First-principles data

[r²SCAN] Mn2PtGa (P4/mmm): elastic modulus c11 = 178 GPa, elastic modulus c12 = 96.2 GPa, elastic modulus c13 = 124 GPa, elastic modulus c33 = 186 GPa, elastic modulus c44 = 96.6 GPa, elastic modulus c66 = 69.0 GPa
[r²SCAN] V13Mn3 (Amm2, no. 38): largest on-site spin moment (sphere-integrated) = 2.07 Bohr magnetons